Computed values

We ran r²SCAN on Zn₂Pd₄La₃ (No. 12) and found that its conventional cell volume is 397.6 Å³ and its number of atoms in the cell is 18.
We ran PBEsol on ZnPdZrHf (No. 99) and found that its conventional cell volume (4 atoms) is 71.02 Å³ and its volume per atom is 17.75 Å³.
We ran rev-vdW-DF2 on Na₄H₂O (No. 166) and found that its conventional cell volume (hexagonal axes) is 326.8 Å³ and its number of formula units Z is 3.
When NiCrB₃ (No. 63) is calculated with r²SCAN, the conventional cell volume (Z = 4) is 156.4 Å³ and the volume per atom is 7.820 Å³.
When SnZnO₂ (No. 99) is calculated with PBE+D3(BJ), the conventional cell volume is 67.08 Å³ and the number of atoms in the cell is 4.
When GaInAg₂Se₄ (No. 82) is calculated with HSE06, the conventional cell volume is 426.5 Å³ and the number of formula units Z is 2.
We ran CHGNet 0.3.0 (machine-learned potential) on cubic AlKO₂ and found that its conventional cell volume is 524.9 Å³ and its number of formula units Z is 8.
When TaLaBa₂O₆ (No. 148) is calculated with PBE, the conventional cell volume (hexagonal axes, Z = 3) is 493.6 Å³ and the volume per atom is 16.45 Å³.
When MnSiN₂ (No. 194) is calculated with HISS (remark: not the ground state), the conventional cell volume is 78.71 Å³ and the number of atoms in the cell is 8.
When PrAsO₄ (No. 88) is calculated with r²SCAN, the conventional cell volume is 311.5 Å³ and the number of formula units Z is 4.
We ran LDA on Xe (No. 225) and found that its conventional cell volume is 200.1 Å³, its number of atoms in the cell is 4 and its volume per atom is 50.02 Å³.
We ran r²SCAN on W₃SnTi₃Pb₂O₁₈ (No. 2) and found that its conventional cell volume (54 atoms) is 669.6 Å³.
When LiMg7 (P-6m2) is calculated with PBEsol, the conventional cell volume (8 atoms) is 176.0 Å³.
We ran PBEsol on Ga₃AlPt₄Ge₄ (No. 215) and found that its conventional cell volume (12 atoms) is 210.3 Å³ and its volume per atom is 17.52 Å³.
When GaInS₂ (No. 187) is calculated with optB88-vdW, the conventional cell volume is 197.8 Å³ and the number of atoms in the cell is 8.
We ran optB86b-vdW on 1T-NbS₂ (No. 164) and found that its conventional cell volume is 57.06 Å³ and its number of atoms in the cell is 3.
When Al₄NiTi (No. 38) is calculated with PET-OMat-S (machine-learned potential), the conventional cell volume is 176.4 Å³ and the number of atoms in the cell is 12.
We ran PBEsol+D3(BJ) on hcp Au (P63/mmc) and found that its conventional cell volume (2 atoms) is 32.86 Å³.
When CrNi6Pb (P4/mmm) is calculated with MS0 (remark: doubtful), the conventional cell volume is 96.64 Å³ and the number of formula units Z is 1.
We ran r²SCAN on TiAl₂O₅ (No. 52) and found that its conventional cell volume (32 atoms) is 296.0 Å³ and its volume per atom is 9.250 Å³.
We ran PBEsol on NaBa₇O₁₆ (No. 107) and found that its conventional cell volume is 763.2 Å³ and its number of formula units Z is 2.
When CuLaOS (No. 129) is calculated with PET-MAD-S 1.6 (machine-learned potential), the conventional cell volume (8 atoms) is 134.0 Å³.
We ran PBEsol on In3NAs2 (I-4m2) and found that its conventional cell volume (12 atoms) is 279.3 Å³.
We ran MACE-MPA-0 (machine-learned potential) on tetragonal perovskite ZrSrO₃ and found that its conventional cell volume (Z = 4) is 288.4 Å³.
When Ta3MnIr4 (Cmmm) is calculated with r²SCAN, the conventional cell volume is 246.6 Å³ and the number of atoms in the cell is 16.
When Hf₄CB₃ (No. 123) is calculated with LAK, the conventional cell volume (Z = 1) is 111.0 Å³ and the volume per atom is 13.88 Å³.
When Sc2Mn2CoNi3 (Fmmm) is calculated with r²SCAN, the conventional cell volume (32 atoms) is 442.1 Å³ and the volume per atom is 13.81 Å³.
We ran PET-OMAD-S (machine-learned potential) on Sr₃Ba (No. 225) and found that its conventional cell volume (16 atoms) is 846.8 Å³.
We ran r2SCAN+rVV10 on Zr₂₄P₈H (No. 3) and found that its conventional cell volume (33 atoms) is 629.0 Å³ and its volume per atom is 19.06 Å³.
When AlPS₂Te₂ (No. 5) is calculated with PBE+D3(BJ), the conventional cell volume (Z = 2) is 341.6 Å³.
When In₂Te₂S (No. 109) is calculated with r2SCAN+rVV10, the conventional cell volume (20 atoms) is 795.0 Å³ and the volume per atom is 39.75 Å³.
We ran PET-MAD-S 1.6 (machine-learned potential) on zinc-blende CdTe (F-43m) and found that its conventional cell volume (8 atoms) is 281.5 Å³.